[r2SCAN with HSE06 band edges] Nb3TaLi4O12 in #146, Cr_{Li}, 3a site, fractional coordinates 0, 0, 0.5, growth limit where the defect forms most readily (remark: further charges may be stable): formation energy for E_F in the middle of the band gap = -2.66 eV
[r²SCAN] Sn3AlPd4Sr2 in #115: Pd–Al nearest-neighbor distance = 2.64 Å, Pd–Sn nearest-neighbor distance = 2.64 Å, Sr–Sn nearest-neighbor distance = 3.48 Å
[LDA] Bi12Rh3Fe in #148: compression modulus = 86 GPa
[r2SCAN shifted to the HSE06 gap] Hf7Ca2O16 in #148: long-wavelength refractive index = 2.01, electronic dielectric constant = 4.02, index of refraction at 589 nm = 2.04, static electronic birefringence = 0.026, Δn(589 nm) = 0.028, Abbe value = 48
[r2SCAN with HSE06 band edges] BeCdSe2 in #33, Se_{Cd}, in the growth regime where the defect forms most readily: formation energy for E_F in the middle of the band gap = 1.49 eV
[HSE] (NO2)RhF6 in P2/m: theoretical direct band gap = 2.07 eV
[r2SCAN with spin–orbit coupling] cubic NiP2 in Pa-3, electrons (remark: The undoped crystal's own electrons and holes change the coefficient by 10 μV/K or more up to 10²⁰ per cm³ at 300 K, up to 10²¹ at 600 K and up to 10²¹ at 900 K, and the second set's often at heavier doping and lower temperature too. Those values, of which some even have their sign reversed, hang on the overlap, and on giving electrons and holes the same relaxation time. r2SCAN can close a real gap. HSE06 gives these bands no gap): peak τ-scaled power factor σS²/τ at 300 K = 10 ×10¹⁰ W/(m K² s), peak τ-scaled power factor σS²/τ at 600 K = 27 ×10¹⁰ W/(m K² s), peak τ-scaled power factor σS²/τ at 900 K = 25 ×10¹⁰ W/(m K² s)
[band alignment in G0W0 (on r2SCAN's bands)] MoBi6O12 in #148, (11-20) facet: surface ionisation potential of the most stable crystal face from one-shot GW = 5.30 eV, surface electron affinity χ at the G_0W_0 level = 2.55 eV
[r2SCAN+rVV10] TbNd2Rb3S6 in #12: electron effective mass for density of states calculations = 1.3 mₑ, effective density of states in the conduction band at 300 K = 3.9e+19 cm⁻³, energy separation to the next conduction band = 0.37 eV, hole effective mass m_h* = 0.92 mₑ, valence band DOS mass = 1.8 mₑ, effective density of states in the valence band at 300 K = 6e+19 cm⁻³
[r²SCAN] Ti3U2Si4 in #14: elastic tensor component C44 = 72.5 GPa, elastic tensor component C55 = 73.4 GPa, elastic tensor component C66 = 80.9 GPa, elastic tensor component C15 = -24.0 GPa, elastic tensor component C25 = -8.2 GPa, elastic tensor component C35 = -6.5 GPa
[GGA-PBEsol] Zn2Ca2Eu in #65: E_form = -0.16 eV atom⁻¹
[r²SCAN] a-ZnSnO (atomic ratio Zn:Sn:O = 20:20:60), Zr_{Sn}, mean across sites (remark: the same calculation in HSE06 failed its lab check; a learned potential made the glass): (+/0) CTL above the VBM = -0.16 eV
[optPBE-vdW] ZnV in #11, with the lattice vectors of VCu (remark: doubtful): average band velocity magnitude at E_F = 2.673 10⁵ m/s
[r²SCAN] Ti2MnFe in Fm-3m: 3d-projected electron count per Ti site in the occupied bands = 3.0, barycentre of the filled part of the Ti 3d band referenced to the Fermi energy = -1.79 eV, 3d-projected electron count per Mn site in the occupied bands = 5.8, barycentre of the filled part of the Mn 3d band referenced to the Fermi energy = -2.22 eV, 3d-projected electron count per Fe site in the occupied bands = 6.8, barycentre of the filled part of the Fe 3d band referenced to the Fermi energy = -2.24 eV
[LDA] CaSrSi in #216: theoretical min. direct gap = 0.306 eV
[r2SCAN+rVV10] TlKO in #12, for T = 300 K: κ_L along a = 1.5 W/mK, κ_L,b = 3.6 W/mK, κ_L,c = 2.1 W/mK
[HSE] Pd4Te3Br4 in #2: theoretical VBM–CBM gap = 1.34 eV
[r²SCAN] Zn2Au2Zr in #63: bare intraband plasma frequency ħω_p = 4.39 eV, smallest principal Drude plasma energy ħω_p = 3.27 eV, energy of the lowest plasmon mode = 12.67 eV, solar-weighted absorptance of an optically thick sample = 42 %, luminous transmittance of a 10 nm thick film = 24 %, hyperbolic window width = 0.00 eV
[r2SCAN+rVV10] Fd-3m LiGa(110) on Fm-3m Na2Te(111), fit 2 (remark: this method failed a lab check: work of separation): work of separation = 0.513 J/m2
[r²SCAN] V4Cr2Si3C3 in C2/c: largest spin magnetic moment in an atom-centered sphere = 1.14 Bohr magnetons, min E(other magnetic orders) − min E(altermagnetic orders) = -96 meV per magnetic atom
[HSE] Ti2Te in #139, Hf_{Ti}, 1 out of 18: ΔE_sub = 0.38 eV
[LDA] CdMnSc2C in #123, with the lattice vectors of Sc2MnAuC: highest spin moment of any atom = 0.000 Bohr magnetons
[r2SCAN with spin–orbit coupling] ScRbGeS3 in #11: r²SCAN bandgap including SOC = 1.43 eV
[r2SCAN with HSE06 band edges] TiZrBa2O6 in #225, Eu_{Ba}: no. of unpaired e⁻ (charge +1) = 6, no. of unpaired e⁻ (charge 0) = 7
[r²SCAN] Ga3PtSr2 in #187: main component V_zz of the EFG tensor at Sr = -3.32 ×10²¹ V/m², electric field gradient asymmetry η at the strontium nucleus = 0.00, magnitude of C_Q(Sr) = 24.5 MHz, frequency of the uppermost Sr NQR line = 4.08 MHz
[AM05] modified-fluorite RuO2, Cu_{Ru}, 1 out of 8: density of states within about 0.4 eV of the Fermi energy = 0.598 states/eV per atom
[r²SCAN] MgCu2O4 in #160, for T = 300 K: cutoff frequency for 50% of the phonon heat transport = 72 cm⁻¹, cutoff frequency for 90% of the phonon heat transport = 150 cm⁻¹
[GGA-PBEsol] GaCoRuMn in #216: E_form = -0.18 eV atom⁻¹
[r²SCAN] Nb2HfN in #129: compression modulus = 205 GPa
[r²SCAN] PdTi3O in #63: main component V_zz of the EFG tensor at O = -0.84 ×10²¹ V/m², electric field gradient asymmetry η at the oxygen nucleus = 0.10, magnitude of C_Q(O) = 0.518 MHz, frequency of the uppermost O NQR line = 0.155 MHz
[HSE06 with spin–orbit coupling] In0.6875Al0.3125As0.4375P0.5625/In0.5625Ga0.4375As on InP(110): barrier height for electrons going from In0.6875Al0.3125As0.4375P0.5625 to In0.5625Ga0.4375As = -0.495 eV, barrier height for holes going from In0.6875Al0.3125As0.4375P0.5625 to In0.5625Ga0.4375As = -0.373 eV, theoretical band gap of In0.6875Al0.3125As0.4375P0.5625 = 1.48 eV, theoretical band gap of In0.5625Ga0.4375As = 0.608 eV
[PET-OMat-S (machine-learned potential)] BiSrBaI in #160: average volume per atom = 45.3 Å³ per atom